DFT results

| Formula | Space group | Functional | Result |
|---|---|---|---|
| NaCl-type stannous sulfide | - | WC | cell volume 190.1 Å³; number of atoms in the cell 8 |
| scandium orthoaluminate | Cm | PET-OMat-S+D3(BJ) (machine-learned potential) | unit cell volume 224.2 Å³; number of atoms in the cell 20; volume per atom 11.21 Å³ |
| BiPd2ZrS6 | Pm | r²SCAN+rVV10 | cell volume V (40 atoms) 868.0 Å³; volume per atom 21.70 Å³ |
| Ru4PdSi5 | P4/mmm | DFT-PBEsol | volume of the unit cell 126.0 Å³; number of formula units Z 1 |